Compound  Symmetry  Theory  Valence-band-edge spin splitting calculated with r²SCAN [meV]  r2SCAN k-linear spin-splitting coefficient at the VBM [eV Å]  Rashba contribution to the spin texture at the valence band edge (r2SCAN) [%]  r²SCAN spin-splitting energy ΔE at the CBM [meV]  Coefficient of the k-linear term in the conduction-band-edge spin splitting calculated with r2SCAN [eV Å]
monoclinic tungstia  P2_1/c  r2SCAN with spin-orbit coupling  0.000  0.00  0.00  0.000  0.00